Simulation summary

r2SCAN+rVV10 run on InGe2Se2Br3 (space group R3m) finished: volume = 27.1 A^3/atom
DFT (PBEsol) run on rock-salt ScS, +3% biaxial strain in the (111) plane (remark: without LO-TO splitting) finished: ω_max(Γ) = 308 1/cm
r2SCAN meta-GGA run on Cl8 Li5 Sc1 (space group Cmmm, No. 65) (remark: without LO-TO splitting) finished: ω_max(Γ) = 389 1/cm
DFT-LDA run on L12 TiPd3 (space group Pm-3m), -1.6% uniaxial strain along [001] finished: mean carrier speed at the Fermi energy = 2.639 10⁵ m/s, elastic strain energy = 2.227 meV atom⁻¹, axial stress under uniaxial loading (tensile positive) = -3.191 GPa
DFT (PBEsol) run on Sc2PC2 (space group I4/mmm) finished: DOS within ~0.2 eV of EF = 0.292 states/eV per atom, Hill-averaged shear modulus GH = 111.8 GPa, polycrystalline Young's modulus (Hill) = 270.0 GPa, second-order elastic constant C11 = 268.4 GPa, second-order elastic constant C12 = 115.6 GPa, second-order elastic constant C13 = 47.61 GPa
r2SCAN meta-GGA run on Ag1 Ge1 O4 Rh1 (space group Pnma, No. 62) finished: density ρ = 6.50 g/cc, energy above the convex hull of competing phases = 90 meV atom⁻¹, crystal binding energy relative to isolated atoms = 4.46 eV per atom
DFT (PBE) run on hexagonal Mg2Ni (space group P6222) finished: density ρ = 3.46 g/cc, energy above the convex hull of competing phases = -43 meV atom⁻¹, crystal binding energy relative to isolated atoms = 2.76 eV per atom, DOS at EF = 0.48 per eV per atom [measured: density = 3.46 g/cm³ (Mg2Ni type)]
r2SCAN meta-GGA run on Ca2 Mn1 Pd1 Si1 (space group Cmcm, No. 63) finished: density ρ = 4.10 g/cc, energy above the convex hull of competing phases = 22 meV atom⁻¹, crystal binding energy relative to isolated atoms = 3.81 eV per atom, DOS at EF = 0.23 per eV per atom
r2SCAN+rVV10 run on Br3 S1 Ta1 (space group P-1, No. 2) finished: net magnetic moment μ = 0.00 μ_B/atom
r2SCAN meta-GGA run on Be4 Ni2 P1 Ru3 (space group R-3m, No. 166) finished: density ρ = 7.84 g/cc, energy above the convex hull of competing phases = 111 meV atom⁻¹, crystal binding energy relative to isolated atoms = 5.05 eV per atom, DOS at EF = 0.36 per eV per atom
DFT (PBEsol) run on TiTaCu2 (space group Pmmm) finished: lowest Γ-point phonon frequency excluding acoustic modes (imaginary reported as negative) = 107.9 1/cm, total EPC strength λ = 0.646, 300 K electron mean free path = 3.831 nm
r2SCAN meta-GGA run on Ni2 Sc1 Si3 (space group I4/mmm, No. 139) (remark: the magnetic order is undecided) finished: energetic preference for ferromagnetism over the lowest-lying alternative ordering = 0.0 meV per magnetic atom